First-principles data

With r²SCAN, we obtain for MnYB [P4/nmm, #129] a cell volume of 100.6 Å³ and a number of formula units Z of 2.
Calculations on SnO2 [P6_422, #181] with GGA-PBE yield a unit cell volume of 209.5 Å³, a number of atoms in the cell of 9 and a volume per atom of 23.28 Å³.
With HSE06, we obtain for Nb4Sr2Ba3O15 [P3m1, #156] a unit cell volume of 333.1 Å³ and a number of formula units Z of 1.
With GGA-PBE, we obtain for Ni3Pt2Fe4Mn [Pm, #6] a conventional cell volume (Z = 1) of 126.5 Å³.
With r2SCAN+rVV10, we obtain for La2O3 [R-3c] a unit cell volume (hexagonal axes) of 522.0 Å³ and a number of formula units Z of 6.
With GGA-PBEsol, we obtain for Zn2SnSiAs4 [Ama2] a unit cell volume of 746.8 Å³, a number of atoms in the cell of 32 and a volume per atom of 23.34 Å³.
Calculations on 6H-perovskite Ir2MgBa3O9 with GGA-PBEsol yield a volume of the unit cell (Z = 2) of 399.0 Å³.
Calculations on NiB2O4 [C2, #5] with r2SCAN+U yield a unit cell volume of 114.7 Å³ and a number of formula units Z of 2.
Calculations on Pb3Ga3Ge2SbO14 [P321] with HSE06 yield a cell volume V of 320.0 Å³ and a number of atoms in the cell of 23.
Calculations on Zn15MgGe16As8P24 [P1, #1] with r2SCANh yield a volume of the conventional unit cell of 1318 Å³ and a number of atoms in the cell of 64.
With SOGGA, we obtain for Al3InP3Sb [Amm2, #38] a conventional cell volume of 373.5 Å³ and a number of atoms in the cell of 16.
With PET-OMAD-S (machine-learned potential), we obtain for InAl7P3As2Sb3 [Pm, #6] a unit cell volume of 394.1 Å³ and a number of formula units Z of 1.
Calculations on Mo2W2S3Se5 [P3m1, #156] with GFN1-xTB (tight binding) yield a cell volume V of 220.7 Å³ and a number of formula units Z of 1.
Calculations on Fe3CoPt2Ni6 [Pm] with EAM (force field) yield a unit cell volume of 136.6 Å³ and a number of formula units Z of 1.
Calculations on Ag2CuAu [P4/mmm, #123] with r²SCAN yield a volume of the conventional unit cell (4 atoms) of 63.79 Å³ and a volume per atom of 15.95 Å³.
With TPSS, we obtain for HfAg2SO6 [R3, #146] a cell volume (hexagonal axes) of 374.6 Å³, a number of formula units Z of 3 and a volume per atom of 12.49 Å³.
Calculations on RhPdNb6 [Pm-3, #200] with GGA-PBEsol yield a unit cell volume of 133.9 Å³ and a number of atoms in the cell of 8.
With r2SCAN+rVV10, we obtain for V5Te4 [C2/m, #12] a volume of the conventional unit cell of 386.8 Å³ and a number of formula units Z of 2.
Calculations on MnCrP2S6 [C2, #5] with rev-vdW-DF2 yield a conventional cell volume (Z = 2) of 377.5 Å³.
Calculations on TaV3CN [Imm2] with GGA-PBEsol yield a unit cell volume (12 atoms) of 138.9 Å³.
Calculations on Ti3VSi4 [Pmmm, #47] with GGA-PBEsol yield a unit cell volume of 110.1 Å³ and a number of formula units Z of 1.
With HSE06, we obtain for GaPtLaSi [Cmcm, #63] a volume of the conventional unit cell of 327.1 Å³ and a number of atoms in the cell of 16.
Calculations on Pd2Pt2Ni4Si3Ge [Pm] with GGA-PBEsol yield a volume of the conventional unit cell of 152.4 Å³, a number of formula units Z of 1 and a volume per atom of 12.70 Å³.
With r²SCAN, we obtain for full-Heusler GaMnCo2 a unit cell volume of 184.5 Å³, a number of formula units Z of 4 and a volume per atom of 11.53 Å³.
Calculations on Hg4Cd2STe5 [P3m1, #156] with PET-OMAD-S (machine-learned potential) yield a cell volume V of 394.8 Å³, a number of formula units Z of 1 and a volume per atom of 32.90 Å³.
Calculations on ZrNbSi2Bi2 [P4mm, #99] with WC yield a unit cell volume of 120.6 Å³ and a number of formula units Z of 1.
Calculations on ZrCr2MgTe5 [P-6m2, #187] with r2SCAN+rVV10 yield a unit cell volume of 249.1 Å³ and a number of formula units Z of 1.
Calculations on GaIn3Se4 [R3m, #160] with HSE06+D3(BJ) yield a unit cell volume (hexagonal axes) of 646.7 Å³ and a number of formula units Z of 3.
Calculations on Zn3Pt2Ni [P-3m1, #164] with r²SCAN yield a unit cell volume (Z = 2) of 160.9 Å³.
Calculations on sulvanite-type TaCu3S4 with GGA-PBEsol yield a unit cell volume (Z = 1) of 160.2 Å³ and a volume per atom of 20.03 Å³.
Calculations on CaC2 [I4/mmm, #139] with optB86b-vdW yield a cell volume of 93.66 Å³, a number of formula units Z of 2 and a volume per atom of 15.61 Å³.
With r2SCAN+rVV10, we obtain for TaCs3Te4 [I-43m, #217] a volume of the unit cell (16 atoms) of 748.6 Å³ and a volume per atom of 46.79 Å³.